Calculated properties

* rhombohedral Bi2NaO6Rh [R3, No. 146]: r²SCAN computed least direct gap with spin-orbit coupling 0.48 eV
* monoclinic Br4CsLiPb [P21/m, No. 11]: r2SCAN+rVV10 computed least direct gap with spin-orbit coupling 3.21 eV
* orthorhombic K2PtTe2 [Immm, No. 71]: r2SCAN+rVV10 computed least direct gap with spin-orbit coupling 1.29 eV
* TlSbF4 [P21/c]: r²SCAN computed least direct gap with spin-orbit coupling 4.21 eV
* Ba2TeSe [P4/mmm]: r2SCAN+rVV10 computed least direct gap with spin-orbit coupling 1.80 eV
* monoclinic metatelluric acid [Pc, No. 7]: r2SCAN+rVV10 computed least direct gap with spin-orbit coupling 2.64 eV
* monoclinic IIn2LiS3 [Cm, No. 8]: r2SCAN+rVV10 computed least direct gap with spin-orbit coupling 1.61 eV